CsCl-type CoHf by PBEsol+DMFT -> Sommerfeld coefficient γ 8.814 mJ/(mol K²)
WCo in R-3m, (11-20) surface, 8.0 Å film by PBEsol+DMFT -> Sommerfeld coefficient γ 12.100 mJ/(mol K²)
Co3Cu3Sn2 in Pmmm, +1% uniaxial strain along [010] by PBEsol+DMFT -> Sommerfeld coefficient γ 41.064 mJ/(mol K²)
lithium strontium copper chloride LiSrCuCl₆ in P312, #149 by PBEsol+DMFT -> Sommerfeld coefficient γ 62.757 mJ/(mol K²)
calcium palladium oxide Ca₂Pd₃O₅ in Cmmm, #65, at 15 GPa by PBEsol+DMFT -> Sommerfeld coefficient γ 4.94 mJ/(mol K²)
AsBaGeRu₂ in I4mm, #107 by PBEsol+DMFT -> Sommerfeld coefficient γ 5.615 mJ/(mol K²)
NbCo₂ intermetallic in P6₃/mmc, #194, -3% biaxial strain in the (10-10) plane by PBEsol+DMFT -> Sommerfeld coefficient γ 18.048 mJ/(mol K²) [expt.: unstrained NbCo2 (MgCu2 type, Fd-3m): Sommerfeld coefficient 18.9 mJ/(mol K²)]
titanium arsenide (TiAs) in P6₃/mmc, #194, +4.5% uniaxial strain along [11-20] by PBEsol+DMFT -> Sommerfeld coefficient γ 2.766 mJ/(mol K²)
cobalt nitride Co₈N in Fm3̄m, #225 by PBEsol+DMFT -> Sommerfeld coefficient γ 133.56 mJ/(mol K²)
VZnGa2 in I-4m2, -1.2% uniaxial strain along [001] by PBEsol+DMFT -> Sommerfeld coefficient γ 6.856 mJ/(mol K²)
Zr₅Mo₂ intermetallic in I4/mmm, #139 by PBEsol+DMFT -> Sommerfeld coefficient γ 26.754 mJ/(mol K²)
manganese tungsten boride MnW₂B₄ in Immm, #71 by PBEsol+DMFT -> Sommerfeld coefficient γ 41.832 mJ/(mol K²)
δ′-niobium mononitride (NbN), +0.75% uniaxial strain along [1-100] by PBEsol+DMFT -> Sommerfeld coefficient γ 1.056 mJ/(mol K²) [expt.: unstrained NbN (phase not stated): Sommerfeld coefficient 2.6 mJ/(mol K²) (low-temperature specific heat)]
CLaSi₂V₂ in P4/mmm, #123 by PBEsol+DMFT -> Sommerfeld coefficient γ 11.670 mJ/(mol K²)
TiGeSe in P4/nmm by PBEsol+DMFT -> Sommerfeld coefficient γ 1.518 mJ/(mol K²)
FeRuCo₄Ga₈ intermetallic in P4/mmm, #123 by PBEsol+DMFT -> Sommerfeld coefficient γ 39.13 mJ/(mol K²)
Hf₅Co₄Zn intermetallic in P4/mmm, #123, (110) face, 6.7 Å film by PBEsol+DMFT -> Sommerfeld coefficient γ 21.30 mJ/(mol K²)
iron nickel palladium telluride Fe₂NiPdTe₈ in C2/m, #12, on the lattice of Fe2PdPtTe8 by PBEsol+DMFT -> Sommerfeld coefficient γ 45.96 mJ/(mol K²)
HfCo6Ga5 in Cmmm by PBEsol+DMFT -> Sommerfeld coefficient γ 39.16 mJ/(mol K²)
WC-type MoN in P-6m2 by PBEsol+DMFT -> Sommerfeld coefficient γ 3.008 mJ/(mol K²)
PdNi₅ intermetallic in P6̄m2, #187 by PBEsol+DMFT -> Sommerfeld coefficient γ 171.96 mJ/(mol K²)
Ti6In2N in Fm-3m, (111) surface, 4.8 Å film by PBEsol+DMFT -> Sommerfeld coefficient γ 54.270 mJ/(mol K²)
La₂NiAgZn intermetallic in P2₁/m, #11, (010) face, 6.7 Å film by PBEsol+DMFT -> Sommerfeld coefficient γ 9.660 mJ/(mol K²)
hafnium ruthenium aluminum carbide Hf₄RuAlC₂ in P6̄m2, #187 by PBEsol+DMFT -> Sommerfeld coefficient γ 10.088 mJ/(mol K²)
Ag2TiGaO4 in C2/m by PBEsol+DMFT -> Sommerfeld coefficient γ 10.752 mJ/(mol K²)
Y2Rh2In in Immm, (010) surface, 5.8 Å film by PBEsol+DMFT -> Sommerfeld coefficient γ 8.315 mJ/(mol K²)
zirconium molybdenum germanide Zr₂MoGe₆ in C222, #21, (001) face, 6.9 Å film by PBEsol+DMFT -> Sommerfeld coefficient γ 16.002 mJ/(mol K²)
L10 CoPt in P4/mmm, #123 by PBEsol+DMFT -> Sommerfeld coefficient γ 36.42 mJ/(mol K²)
Hf5MoFe4 in P4/mmm, (110) surface, 4.4 Å film by PBEsol+DMFT -> Sommerfeld coefficient γ 31.97 mJ/(mol K²)
CoCu₅Al₄ intermetallic in C2/m, #12 by PBEsol+DMFT -> Sommerfeld coefficient γ 20.81 mJ/(mol K²)
Ta₄NiCo intermetallic in I422, #97, +1% uniaxial strain along [001] by PBEsol+DMFT -> Sommerfeld coefficient γ 14.892 mJ/(mol K²)
AgCo₄Ni₃ intermetallic in P3m1, #156, -2.25% biaxial strain in the (0001) plane by PBEsol+DMFT -> Sommerfeld coefficient γ 84.96 mJ/(mol K²)